Simulation summary

crystal	symmetry	functional	resistivity times mean free path along worst axis [×10⁻¹⁶ Ω m²]
ordered Ba0.25Ca0.75Zn	P4/mmm, tetragonal	r2SCAN	15.7